Computed values

orthorhombic ZrPtSi [Pnma] by PBEsol -> volume of the unit cell (Z = 4) 192.9 Å³
SiGe3N4O2 [P1] by PBEsol -> unit cell volume 133.5 Å³, number of atoms in the cell 10, volume per atom 13.35 Å³
orthorhombic CuAu [Pmma] by PET-OMAD-S (machine-learned potential) -> unit cell volume 56.81 Å³, number of atoms in the cell 4
NaSbSe2 [R3m] by r2SCAN -> unit-cell volume (hexagonal axes) 314.6 Å³, number of atoms in the cell 12